First-principles data

## Gd2 Ge5 Ru3 (Ibam, orthorhombic), ruthenium-99 Mössbauer spectra
r2SCAN meta-GGA results
average isomer shift relative to Ru metal: -0.44 mm/s

## Ge2 Nb2 Ru3 (R3m, rhombohedral), ruthenium-99 Mössbauer spectra
r2SCAN meta-GGA results
average isomer shift relative to Ru metal: -0.32 mm/s

## Ru5 Sc3 Si2 (P4/mbm, tetragonal), ruthenium-99 Mössbauer spectra
r2SCAN meta-GGA results
average isomer shift relative to Ru metal: -0.29 mm/s

## Ga4 Pt1 Ru3 (Pmmm, orthorhombic), ruthenium-99 Mössbauer spectra
r2SCAN meta-GGA results
average isomer shift relative to Ru metal: -0.64 mm/s